DFT results

Ag3SbBr2F6 in #12 by r²SCAN -> mean Bader basin volume (Ag) 22.3 Å³, mean Bader basin volume (Sb) 8.2 Å³, mean Bader basin volume (Br) 32.2 Å³, mean Bader basin volume (F) 14.9 Å³